Ca2SnN [Cmcm] by r2SCAN => unscreened free-electron (Drude) plasma energy 4.17 eV, minimum Drude plasma frequency over polarization directions 0.35 eV, first (lowest) plasmon energy 2.67 eV, interband absorption edge 0.44 eV, transparency bandwidth above the plasmon resonance 0.00 eV, solar-weighted absorptance of an optically thick sample 50 %
BiPO4 [P21/m], Mg on Bi's site by r2SCAN with HSE06 band edges (remark: further charges may be stable) => transition level ε(0/-1) measured from the VBM 1.22 eV, transition level ε(0/-1) measured down from the CBM 4.07 eV
MgBeGeO4 [Pnma], temperature: 300 by Boltzmann equation in r2SCAN => κl,avg (300 K, phonon BTE, r2SCAN) 16.72 W/(m·K), lowest directional κL at 300 K (r2SCAN) 10.6 W/(m·K), ratio of κL in the most conductive direction to that in the least conductive at 300 K (Boltzmann transport, r²SCAN) 1.91, mean relative phonon linewidth at 300 K (BTE, r2SCAN) 1.08 %, r2SCAN BTE coherent share of κ_lat at 300 K 2.79 %
RhCoZnAl(110) [F-43m], 4.1 Å thick layer by PBEsol+DMFT => maximum dynamically screened moment of a d shell in the paramagnetic state 1.278 μ_B, largest instantaneous d-shell magnetic moment 1.659 μ_B, quasiparticle mass renormalisation 4.534